{"compound": "Au8AgIn2", "space_group": "C2/m", "method": "DFT (PBEsol)", "unit cell volume (22 atoms) [Å³]": 389.5, "volume per atom [Å³]": 17.71}
{"compound": "monoclinic Mg₁₂TeS₁₁", "space_group": "P2/m, no. 10", "method": "r2SCAN meta-GGA", "unit cell volume (24 atoms) [Å³]": 439.7}
{"compound": "tetragonal MgScAl₆", "space_group": "P4/mmm, no. 123", "method": "MS-B86bl", "unit cell volume (8 atoms) [Å³]": 141.5, "volume per atom [Å³]": 17.68}
{"compound": "rhombohedral LuNi₄Ga₂Al", "space_group": "R3̄m, no. 166", "method": "HSE06 hybrid DFT", "unit cell volume (hexagonal axes) [Å³]": 334.0, "number of atoms in the cell": 24, "volume per atom [Å³]": 13.92}